r2SCAN meta-GGA gives Ca2IrP2 in #12 a volume of 20.8 Å³ per atom.
Hartree-Fock+SOC predicts that ordered Zn0.5Hg0.5S0.5Te0.5 in #25 has a volume of 29.2 Å³ per atom.
r2SCAN meta-GGA gives TaSbRh6 in #123 (under uniaxial strain of -2.4% in the [110] direction) a volume of 14.6 Å³ per atom.
r2SCAN meta-GGA predicts that BeCdSn2P4 in I-4 has a volume of 22.6 Å³ per atom.
PET-MAD-S 1.6 (machine-learned potential) predicts that ordered CaHf0.5Zr0.5Sb2 in #10 has a volume of 27.9 Å³ per atom.
r2SCAN+U gives NaCrTiO4 in #74 a volume of 11.3 Å³ per atom.
r2SCAN meta-GGA gives ordered Mg0.75Hg0.25Se0.5Te0.5 in #38 a volume of 30.4 Å³ per atom.
r2SCAN+rVV10 predicts that LiAgNpBr6 in #163 has a volume of 28.6 Å³ per atom.